Calculations on N$_2$OTi$_2$Zr (I4mm) with r²SCAN yield a conventional cell volume of 126.7 Å³ and a number of formula units Z of 2. Calculations on AgF$_3$Ge (P2$_1$3) with r²SCAN yield a conventional cell volume of 352.2 Å³, a number of formula units Z of 4 and a volume per atom of 17.61 Å³. Calculations on rock-salt CaS (Fm-3m) with PBE+D3(BJ) yield a conventional cell volume (Z = 4) of 179.6 Å³. With GGA-PBEsol, we obtain for the indium antimonide InSb (P6$_3$/mmc) a conventional cell volume of 110.9 Å³ and a number of atoms in the cell of 4.